Computed values

formula; space group; theory; remark; result
AlPS4; I-4; r²SCAN+rVV10; -; "unit cell volume 265.2 Å³; number of formula units Z 2; volume per atom 22.10 Å³"
Bi2S3Sc2; R-3m; rev-vdW-DF2; -; "unit cell volume (hexagonal axes) 545.2 Å³; number of atoms in the cell 21"
CdHgSeTe; P3m1; PBEsol; -; "volume of the unit cell 126.9 Å³; number of atoms in the cell 4; volume per atom 31.73 Å³"
RbTcF5; C2/c; r2SCAN; -; "cell volume V (Z = 4) 479.1 Å³; volume per atom 17.11 Å³"
CaH4K2; I4/mmm; TPSS; -; unit cell volume (Z = 2) 275.4 Å³
Ni5PdTi2; I4/mmm; r2SCAN; -; "unit cell volume 192.2 Å³; number of formula units Z 2"
Ba8P3Sb; Amm2; r²SCAN+SOC; -; "cell volume 908.9 Å³; number of formula units Z 2"
AlOsW; I4mm; r2SCAN; -; unit cell volume (6 atoms) 86.46 Å³
MgPd2Si; Cmcm; r2SCAN; -; "conventional cell volume 244.3 Å³; number of formula units Z 4"
Ca3GeMgN4; Pnna; r2SCAN; -; "volume of the conventional unit cell 516.6 Å³; number of atoms in the cell 36"
Ir2LiNaO4; P2/m; SevenNet-0 (machine-learned potential); -; conventional cell volume (8 atoms) 87.64 Å³
CsFe2Li7O6; C2/m; PBE+U; -; "unit-cell volume 430.1 Å³; number of formula units Z 2"
Ag5Cl6K; C2/m; r2SCAN; -; conventional cell volume (Z = 2) 543.1 Å³
AlO4TlZn; R3m; PBE; -; "unit-cell volume (hexagonal axes) 256.4 Å³; number of atoms in the cell 21"
B2 AgLa; -; SCAN; -; "cell volume V 54.82 Å³; number of formula units Z 1; volume per atom 27.41 Å³"
As2Ga5InN8; P-42m; GFN1-xTB (tight binding); -; "conventional cell volume 221.1 Å³; number of formula units Z 1; volume per atom 13.82 Å³"
CrRh5V2; Cm; r²SCAN+rVV10; doubtful; "volume of the conventional unit cell (Z = 4) 427.6 Å³; volume per atom 13.36 Å³"
AuIrO4; R-3m; r²SCAN+rVV10; -; unit cell volume (hexagonal axes, 54 atoms) 695.0 Å³
K2PbSeTe; P21/m; PET-OMAD-S (machine-learned potential); -; volume of the unit cell (10 atoms) 402.2 Å³
La2PtP2; P63/mmc; r2SCAN; -; unit cell volume (10 atoms) 238.3 Å³
GaAl2As2P; Cm; PET-OMat-S (machine-learned potential); -; "unit cell volume (12 atoms) 271.8 Å³; volume per atom 22.65 Å³"
Ga3N2Sn2Ti; P3m1; r²SCAN+SOC; -; "unit-cell volume (Z = 1) 162.8 Å³; volume per atom 20.34 Å³"
F6K2Ru; P-3m1; GAM; -; conventional cell volume (9 atoms) 140.1 Å³
BMn2Ti; Cmcm; MACE-MPA-0 (machine-learned potential); -; unit-cell volume (16 atoms) 170.7 Å³
Cu2GaInO4; P-3m1; AM05; -; volume of the conventional unit cell (8 atoms) 100.1 Å³
RaSe3V; Cmc21; r2SCAN; -; "unit cell volume 548.2 Å³; number of formula units Z 4"
RhW; P4/mmm; LDA; -; "unit cell volume 28.39 Å³; number of formula units Z 1; volume per atom 14.20 Å³"
SrCaO2; R-3m; rigid-ion Morse (force field); -; "volume of the conventional unit cell (hexagonal axes) 182.4 Å³; number of formula units Z 3"
Ba2LaMoO6; P21/c; r²SCAN+U; -; "unit cell volume 320.0 Å³; number of formula units Z 2; volume per atom 16.00 Å³"
BaCoLaO4; I4mm; r²SCAN+U; -; "unit-cell volume 196.7 Å³; number of atoms in the cell 14"
NiCuAl; P3m1; PBEsol; -; "unit cell volume 36.06 Å³; number of formula units Z 1; volume per atom 12.02 Å³"
Li5MnO4; Aea2; r2SCAN; -; "volume of the conventional unit cell 383.2 Å³; number of formula units Z 4"